ordered Sn₀.₂₅Ge₀.₇₅Te [Pmn2₁, #31]
functional: r2SCAN+rVV10
theoretical density: 6.16 g cm⁻³

Ba3SrHf4O12 [Im-3m]
functional: r2SCAN
theoretical density: 8.09 g cm⁻³
ΔE vs. competing phases: 11 meV/atom
atomisation energy per atom: 7.01 eV per atom

Ni₂CoP [P4₂/n, #86]
functional: r2SCAN+rVV10
theoretical density: 8.07 g cm⁻³
ΔE vs. competing phases: 53 meV/atom
atomisation energy per atom: 4.96 eV per atom
DOS at EF: 0.49 per eV per atom

a-Si₀.₆₆Ca₀.₃₄OxNy (N/(N+O) = 0.07)
functional: r2SCAN+rVV10
remark: a learned potential made the glass
mass per unit volume: 2.65 g cm⁻³

Cu2Ni3S4 [P321]
functional: r2SCAN+rVV10
theoretical density: 5.66 g cm⁻³
ΔE vs. competing phases: 39 meV/atom
DOS at EF: 0.12 per eV per atom

CdPt₅ [C2/m, #12]
functional: r2SCAN
theoretical density: 19.08 g cm⁻³
average distance from each atom to its closest neighbor: 2.767 Å
length of lattice vector a: 12.39 Å
lattice constant b: 2.800 Å
lattice parameter c: 5.601 Å
∠(a, c) of the conventional cell: 103.0 degrees

a-Ge₀.₃As₀.₁Se₀.₆
functional: a learned potential
mass per unit volume: 4.197 g cm⁻³
number density of atoms: 32.971 atoms/nm³
average coordination number Z: 2.708

CoB₃₁N₃₂ [C2, #5]
functional: r2SCAN+rVV10
theoretical density: 2.42 g cm⁻³
atomisation energy per atom: 6.82 eV per atom